| formula | space group | functional | result |
|---|---|---|---|
| Cd2Ag2KF7 | Imm2 | r2SCAN meta-GGA | unit cell volume 405.1 Å³; number of atoms in the cell 24 |
| MgV2S4 | C2/m | SevenNet-l3i5 (machine-learned potential) | unit cell volume 235.1 Å³; number of atoms in the cell 14 |
| copper iron selenide | P-42m | r2SCAN0 | unit cell volume 181.4 Å³; number of atoms in the cell 8; volume per atom 22.67 Å³ |
| GaRbH4 | F-43m | HISS | unit cell volume 432.3 Å³; number of atoms in the cell 24; volume per atom 18.01 Å³ |
| MgCoO2 | Cm | DFT (PBE) | unit cell volume 288.8 Å³; number of atoms in the cell 24; volume per atom 12.03 Å³ |
| Hf2Si | I4/mcm | r2SCAN+SOC | unit cell volume 221.8 Å³; number of atoms in the cell 12 |
| NbPtCu4 | F-43m | r2SCAN meta-GGA | unit cell volume 308.8 Å³; number of atoms in the cell 24; volume per atom 12.87 Å³ |
| Al2Ca2Se5 | P-3m1 | r2SCAN+D3(BJ) | unit cell volume 230.7 Å³; number of atoms in the cell 9 |
| V2MnSe3 | P-6m2 | r2SCAN meta-GGA | unit cell volume (18 atoms) 342.7 Å³; volume per atom 19.04 Å³ |
| PtSbS | P2_13 | LAK | unit cell volume (12 atoms) 260.5 Å³ |
| SnZnCdO4 | Pmma | DFT (PBEsol) | unit cell volume (14 atoms) 180.4 Å³ |
| AlSc2N3 | I4/mmm | DFT-LDA | unit cell volume (12 atoms) 121.7 Å³; volume per atom 10.14 Å³ |
| GaV3C2 | P6_3/mmc | r2SCAN meta-GGA | unit cell volume 129.8 Å³; number of formula units Z 2 |
| AuNiLaCa | Amm2 | r2SCAN meta-GGA | unit cell volume 194.4 Å³; number of atoms in the cell 8; volume per atom 24.30 Å³ |
| Sr2Pt4AgAs3 | P-4m2 | DFT (PBEsol) | unit cell volume 198.0 Å³; number of formula units Z 1 |
| TiMoSi3C5 | P3m1 | SevenNet-0 (machine-learned potential) | unit cell volume 114.0 Å³; number of atoms in the cell 10 |
| Lu2CTe | P6_3/mmc | r2SCAN meta-GGA | unit cell volume (8 atoms) 164.6 Å³ |
| GaCu2Ba2 | Immm | DFT (PBEsol) | unit cell volume 258.5 Å³; number of atoms in the cell 10; volume per atom 25.85 Å³ |
| Hg3La2Ba | P4/mmm | WC | unit cell volume (Z = 1) 173.9 Å³ |
| Sn2GaSb | I-42d | r2SCAN+rVV10 | unit cell volume (16 atoms) 509.6 Å³ |
| Sn4RuMg | I4/mcm | r2SCAN meta-GGA | unit cell volume (Z = 4) 520.6 Å³; volume per atom 21.69 Å³ |
| arsenopyrite-type RuSbTe | - | r2SCAN meta-GGA | unit cell volume (12 atoms) 269.3 Å³; volume per atom 22.44 Å³ |
| AlHf6SiC4 | P-6m2 | PET-OMat-S (machine-learned potential) | unit cell volume 180.3 Å³; number of atoms in the cell 12; volume per atom 15.03 Å³ |
| Zr3Ti3NiAl2 | Amm2 | DFT (PBEsol) | unit cell volume (18 atoms) 319.6 Å³ |
| Ba4TiBi4 | P-43n | r2SCAN+rVV10 | unit cell volume 3017 Å³; number of atoms in the cell 72 |
| Sn2Si2CGe3 | R3m | DFT-LDA | unit cell volume (hexagonal axes, 24 atoms) 502.4 Å³ |
| Al2CoRu | P4/mmm | revPBE | unit cell volume 51.40 Å³; number of atoms in the cell 4 |
| ZnPtFeTi | F-43m | DFT (PBEsol) | unit cell volume (16 atoms) 210.7 Å³ |
| BaCrFeO4 | Cm | PBE+U | unit cell volume (Z = 8) 899.9 Å³ |
| ZrGaLaSrO6 | P2_1 | HSEsol | unit cell volume (20 atoms) 249.0 Å³ |
| TiZrNiCoO6 | R3 | rigid-ion Morse (force field) | unit cell volume (hexagonal axes) 334.5 Å³; number of atoms in the cell 30 |
| La3ScZrN5 | P2/m | r2SCAN meta-GGA | unit cell volume (Z = 2) 308.0 Å³ |